Computed values

When CoNiGe (cobalt nickel germanide) (Pnma, #62) is calculated with r2SCAN meta-GGA, the mean Bader basin volume V_Bader of Co is 10.9 Å³, the mean Bader basin volume V_Bader of Ni is 10.9 Å³ and the mean Bader basin volume V_Bader of Ge is 12.7 Å³.
When double perovskite LiLa2MoO6 is calculated with r²SCAN+U, the mean Bader basin volume V_Bader of Li is 3.0 Å³, the mean Bader basin volume V_Bader of La is 17.8 Å³, the mean Bader basin volume V_Bader of Mo is 9.0 Å³ and the mean Bader basin volume V_Bader of O is 13.1 Å³.
We ran r2SCAN meta-GGA on Ca2MgPt3Ge4 (calcium magnesium platinum germanide) (P-4m2, #115) and found that its mean Bader basin volume V_Bader of Ca is 13.9 Å³, its mean Bader basin volume V_Bader of Mg is 6.1 Å³, its mean Bader basin volume V_Bader of Pt is 26.3 Å³ and its mean Bader basin volume V_Bader of Ge is 19.9 Å³.
We ran r2SCAN meta-GGA on Rb3B6O10Cl (R3m, #160) and found that its mean Bader basin volume V_Bader of Rb is 25.3 Å³, its mean Bader basin volume V_Bader of B is 1.4 Å³, its mean Bader basin volume V_Bader of O is 15.1 Å³ and its mean Bader basin volume V_Bader of Cl is 39.6 Å³.
When ZrPt9Ga2 (P4/mmm) is calculated with r2SCAN meta-GGA, the mean Bader basin volume V_Bader of Zr is 11.2 Å³, the mean Bader basin volume V_Bader of Pt is 16.9 Å³ and the mean Bader basin volume V_Bader of Ga is 10.5 Å³.
When Ni2AgZn3 (P4/mmm) is calculated with r2SCAN meta-GGA, the mean Bader basin volume V_Bader of Ni is 12.3 Å³, the mean Bader basin volume V_Bader of Ag is 17.0 Å³ and the mean Bader basin volume V_Bader of Zn is 12.0 Å³.
When K4AtBr3 (Cmmm) is calculated with r²SCAN+rVV10, the mean Bader basin volume V_Bader of K is 22.4 Å³, the mean Bader basin volume V_Bader of At is 63.0 Å³ and the mean Bader basin volume V_Bader of Br is 49.7 Å³.
When C11H14O3S2 (P2_1, #4) is calculated with r²SCAN+rVV10, the mean Bader basin volume V_Bader of C is 10.2 Å³, the mean Bader basin volume V_Bader of H is 6.4 Å³, the mean Bader basin volume V_Bader of O is 18.7 Å³ and the mean Bader basin volume V_Bader of S is 16.5 Å³.
We ran r2SCAN meta-GGA on rhombohedral ScF3 (R-3c, #167) and found that its mean Bader basin volume V_Bader of Sc is 8.1 Å³ and its mean Bader basin volume V_Bader of F is 16.7 Å³.
When TlHgBr3 (thallium mercury bromide) (P2_1/m, #11) is calculated with r²SCAN+rVV10, the mean Bader basin volume V_Bader of Tl is 32.0 Å³, the mean Bader basin volume V_Bader of Hg is 23.0 Å³ and the mean Bader basin volume V_Bader of Br is 35.8 Å³.
We ran r²SCAN+rVV10 on C8H4CuN2O4 (Pnma) and found that its mean Bader basin volume V_Bader of Cu is 10.0 Å³, its mean Bader basin volume V_Bader of C is 8.4 Å³, its mean Bader basin volume V_Bader of O is 16.3 Å³, its mean Bader basin volume V_Bader of N is 11.9 Å³ and its mean Bader basin volume V_Bader of H is 5.0 Å³.
We ran r2SCAN meta-GGA on intermetallic CaScMg6 (P-6m2, #187) and found that its mean Bader basin volume V_Bader of Ca is 16.3 Å³, its mean Bader basin volume V_Bader of Sc is 19.2 Å³ and its mean Bader basin volume V_Bader of Mg is 26.9 Å³.
When intermetallic CrIr5 (Cmmm, #65) is calculated with r2SCAN meta-GGA, the mean Bader basin volume V_Bader of Cr is 8.7 Å³ and the mean Bader basin volume V_Bader of Ir is 15.0 Å³.
When K3Pr2DyTe6 (potassium praseodymium dysprosium telluride) (C2/m, #12) is calculated with r²SCAN+rVV10, the mean Bader basin volume V_Bader of K is 22.3 Å³, the mean Bader basin volume V_Bader of Pr is 22.3 Å³, the mean Bader basin volume V_Bader of Dy is 18.2 Å³ and the mean Bader basin volume V_Bader of Te is 51.5 Å³.
When Mg2Pt5ZnSi2 (magnesium platinum zinc silicide) (P4/mbm, #127) is calculated with r2SCAN meta-GGA, the mean Bader basin volume V_Bader of Mg is 5.6 Å³, the mean Bader basin volume V_Bader of Pt is 22.2 Å³, the mean Bader basin volume V_Bader of Zn is 11.4 Å³ and the mean Bader basin volume V_Bader of Si is 10.2 Å³.
We ran r²SCAN+rVV10 on Pt2CrSe6 (platinum chromium selenide) (C2/m, #12) and found that its mean Bader basin volume V_Bader of Pt is 17.4 Å³, its mean Bader basin volume V_Bader of Cr is 10.4 Å³ and its mean Bader basin volume V_Bader of Se is 25.0 Å³.
We ran r²SCAN+rVV10 on SrAgBiTe3 (strontium silver bismuth telluride) (P2_1/m, #11) and found that its mean Bader basin volume V_Bader of Ag is 21.4 Å³, its mean Bader basin volume V_Bader of Sr is 20.8 Å³, its mean Bader basin volume V_Bader of Bi is 25.6 Å³ and its mean Bader basin volume V_Bader of Te is 42.1 Å³.
We ran r²SCAN+U on Ba3Ti2VO9 (barium titanium vanadium oxide) (C2/m, #12) and found that its mean Bader basin volume V_Bader of Ba is 20.2 Å³, its mean Bader basin volume V_Bader of Ti is 7.0 Å³, its mean Bader basin volume V_Bader of V is 7.1 Å³ and its mean Bader basin volume V_Bader of O is 12.1 Å³.
We ran r2SCAN meta-GGA on intermetallic Ta2AgAl3 (P6_3/mmc, #194) and found that its mean Bader basin volume V_Bader of Ta is 18.6 Å³, its mean Bader basin volume V_Bader of Ag is 23.2 Å³ and its mean Bader basin volume V_Bader of Al is 10.1 Å³.
When intermetallic BaRhZn3 (Imma, #74) is calculated with r2SCAN meta-GGA, the mean Bader basin volume V_Bader of Ba is 27.8 Å³, the mean Bader basin volume V_Bader of Rh is 23.9 Å³ and the mean Bader basin volume V_Bader of Zn is 20.0 Å³.
We ran r2SCAN meta-GGA on LiBiGe2O6 (C2/c) and found that its mean Bader basin volume V_Bader of Li is 3.4 Å³, its mean Bader basin volume V_Bader of Bi is 18.1 Å³, its mean Bader basin volume V_Bader of Ge is 8.0 Å³ and its mean Bader basin volume V_Bader of O is 16.6 Å³.
We ran r²SCAN+rVV10 on Cs2FeCrS4 (Fddd) and found that its mean Bader basin volume V_Bader of Cs is 37.7 Å³, its mean Bader basin volume V_Bader of Fe is 12.1 Å³, its mean Bader basin volume V_Bader of Cr is 10.7 Å³ and its mean Bader basin volume V_Bader of S is 33.3 Å³.
When intermetallic Co5Ni6Pd (Cmmm, #65) is calculated with r2SCAN meta-GGA, the mean Bader basin volume V_Bader of Co is 10.5 Å³, the mean Bader basin volume V_Bader of Ni is 10.9 Å³ and the mean Bader basin volume V_Bader of Pd is 14.7 Å³.
We ran r2SCAN meta-GGA on Ta2As (Pnnm) and found that its mean Bader basin volume V_Bader of Ta is 16.1 Å³ and its mean Bader basin volume V_Bader of As is 18.8 Å³.
When intermetallic TaMo2 (P-3m1, #164) is calculated with r2SCAN meta-GGA, the mean Bader basin volume V_Bader of Ta is 15.2 Å³ and the mean Bader basin volume V_Bader of Mo is 16.9 Å³.
When Ca2Zn3Al (Cm) is calculated with r2SCAN meta-GGA, the mean Bader basin volume V_Bader of Ca is 14.7 Å³, the mean Bader basin volume V_Bader of Zn is 25.0 Å³ and the mean Bader basin volume V_Bader of Al is 22.4 Å³.
When intermetallic Y2Au4Zn3 (Cmce, #64) is calculated with r2SCAN meta-GGA, the mean Bader basin volume V_Bader of Y is 15.5 Å³, the mean Bader basin volume V_Bader of Au is 24.8 Å³ and the mean Bader basin volume V_Bader of Zn is 13.7 Å³.
We ran r²SCAN+rVV10 on C5H11NO5 (Cc, #9) and found that its mean Bader basin volume V_Bader of C is 6.8 Å³, its mean Bader basin volume V_Bader of H is 3.9 Å³, its mean Bader basin volume V_Bader of O is 17.4 Å³ and its mean Bader basin volume V_Bader of N is 10.3 Å³.
We ran r²SCAN+rVV10 on C9H11BO4 (P-1, #2) and found that its mean Bader basin volume V_Bader of C is 9.4 Å³, its mean Bader basin volume V_Bader of H is 5.8 Å³, its mean Bader basin volume V_Bader of B is 2.2 Å³ and its mean Bader basin volume V_Bader of O is 15.5 Å³.
When GdScS3 (gadolinium scandium sulfide) (Pnma, #62) is calculated with r2SCAN meta-GGA, the mean Bader basin volume V_Bader of Gd is 16.8 Å³, the mean Bader basin volume V_Bader of Sc is 9.8 Å³ and the mean Bader basin volume V_Bader of S is 27.1 Å³.
We ran r2SCAN meta-GGA on AgNiSnS4 (silver nickel tin sulfide) (Imma, #74) and found that its mean Bader basin volume V_Bader of Ag is 21.3 Å³, its mean Bader basin volume V_Bader of Ni is 10.1 Å³, its mean Bader basin volume V_Bader of Sn is 14.9 Å³ and its mean Bader basin volume V_Bader of S is 23.0 Å³.
When CaPd5Ge2 (calcium palladium germanide) (Immm, #71) is calculated with r2SCAN meta-GGA, the mean Bader basin volume V_Bader of Ca is 14.1 Å³, the mean Bader basin volume V_Bader of Pd is 18.8 Å³ and the mean Bader basin volume V_Bader of Ge is 15.3 Å³.